With PET-MAD-S 1.6 (machine-learned potential), we obtain for ordered ZnSnP1.5As0.5 [C2] a mean atomic volume of 23 Å³/atom.
With SevenNet-0 (machine-learned potential), we obtain for BaKAuF6 [C2] (constrained to the BaAgAuF6 lattice) (remark: without LO-TO splitting) an ω_max(Γ) of 581 1/cm.
Calculations on holes in La2Ti2O7 [C2/m] with HSE06 + spin-orbit coupling yield an absolute Seebeck coefficient S(T = 300 K) at doping level N = 1e+18 cm⁻³ of 676 uV/K, an absolute Seebeck coefficient S(T = 300 K) at doping level N = 1e+19 cm⁻³ of 479 uV/K, an absolute Seebeck coefficient S(T = 300 K) at doping level N = 1e+20 cm⁻³ of 290 uV/K and an absolute Seebeck coefficient S(T = 300 K) at doping level N = 1e+21 cm⁻³ of 130 uV/K.
With r2SCAN with HSE06 band edges, we obtain for Ba on the Ga site in ZB GaAs a 0–0 transition energy for electron capture starting from charge state 0 of 0.73 eV, a reorganization energy for electron capture by the q = 0 defect of 0.33 eV, a mean phonon energy of the q → q − 1 electron-capture transition with q = 0 of 20 meV, a classical energy barrier to non-radiative electron capture by the defect in charge state 0 of 0.12 eV, a luminescence peak if a centre of charge 0 captures an electron radiatively of 0.40 eV and an emission linewidth at 300 K for electron capture by the 0 charge state of 0.32 eV.
With DFT-PBEsol, we obtain for Ti3Se4 [C2/m] a density of states N(E) averaged over approximately E_F ± 0.2 eV of 0.843 states/eV per atom and a spin polarization near the Fermi level of 7.80 %.
Calculations on a Cu interstitial defect in t-ZrO2 (in the growth limit that most favours this defect) with r2SCAN with HSE06 band edges (remark: further charges may be stable) yield a formation energy with the Fermi level at midgap of 2.88 eV.
Calculations on CaY2Se3 [P-3m1] with DFT-r2SCAN yield an interband contribution to ε_2 at 3 eV of 0.82 and an interband contribution to ε_2 at 5 eV of 6.8.
With r2SCAN+rVV10, we obtain for CoTeI [Pmmn] a product of resistivity and electron mean free path along the least favourable axis of 166 ×10⁻¹⁶ Ω m².
Calculations on GaAs0.5625P0.4375/In0.125Al0.875As on GaAs(001) with HSE06 + spin-orbit coupling yield a conduction band lineup (In0.125Al0.875As measured from GaAs0.5625P0.4375) of -0.104 eV, a valence band lineup (GaAs0.5625P0.4375 measured from In0.125Al0.875As) of 0.301 eV, a calculated band gap E_g of GaAs0.5625P0.4375 of 1.672 eV and a calculated band gap E_g of In0.125Al0.875As of 1.869 eV.
Calculations on USe2Br2 [C2/m] with r2SCAN+rVV10 yield a net magnetization of 0.0 μB per atom.
Calculations on NaMgMnBr5 [C2/c] with r2SCAN+U+rVV10 yield a minimum Mn–Br interatomic distance of 2.49 angstrom, a minimum Mg–Br interatomic distance of 2.64 angstrom and a minimum Na–Br interatomic distance of 2.92 angstrom.
With r2SCAN shifted to the HSE06 gap, we obtain for GaTiV3Se8 [R3m] an ordinary index n_o at 589 nm (E ⊥ c) of 3.17 and an index of refraction along c at a wavelength of 589 nm of 4.29.
With DFT-r2SCAN, we obtain for Cs3Ir2H9 [P6_3/mmc] a one-dimensional rms displacement of Cs atoms at 298 K of 0.168 angstrom, a one-dimensional rms displacement of Ir atoms at 298 K of 0.136 angstrom and a one-dimensional rms displacement of H atoms at 298 K of 0.203 angstrom.
With r2SCAN+U, we obtain for CePaMoO6 [P-31c] an effective valence band density of states (300 K) of 1.2e+21 cm⁻³, an energy separation to the next valence band of the same spin of 0.00 eV and an energy distance to the opposite-spin VBM of 1.31 eV.
Calculations on NiInPuO6 [P-31c] with r2SCAN+U yield an average Ni Bader charge of 1.36 e, an average In Bader charge of 2.06 e, an average Pu Bader charge of 2.76 e and an average O Bader charge of -1.03 e.
Calculations on a small electron polaron in Mg3TeSe2 [Cc] with r2SCAN+rVV10 (remark: no self-trapped carrier was found) yield a self-trapping energy E_ST of 0.00 eV.